First-principles data

| compound | symmetry | method | result |
|---|---|---|---|
| Pd3Pt4Ag2 | P3m1, No. 156 | r²SCAN | ρλ along the worst axis 21.9 ×10⁻¹⁶ Ω m²; degree of spin polarization of the current 1 % |
| YGaAl | Pnma, No. 62 | r²SCAN | ρλ along the worst axis 27.9 ×10⁻¹⁶ Ω m² |